{"compound": "niobium monoarsenide (NbAs)", "space_group": "R3m, #160", "method": "OFR2", "cell volume V (hexagonal axes) [Å³]": 210.8, "number of formula units Z": 6}
{"compound": "CaInI3", "space_group": "R3m", "method": "PET-OMAD-S (machine-learned potential)", "cell volume V (hexagonal axes) [Å³]": 685.9, "number of formula units Z": 3, "volume per atom [Å³]": 45.73}